crystal & space group & case & functional & largest paramagnetic-state d-shell local moment at long times [Bohr magnetons] & largest instantaneous d-shell magnetic moment [Bohr magnetons] & quasiparticle mass enhancement factor m*/m$_b$ \\
\hline
TiAg$_8$ & I4/mmm & - & PBEsol+DMFT & 1.018 & 1.886 & 1.595 \\
Ti4NbCo5 & P4/mmm & at 12 GPa & PBEsol+DMFT & 0.367 & 1.742 & 1.429 \\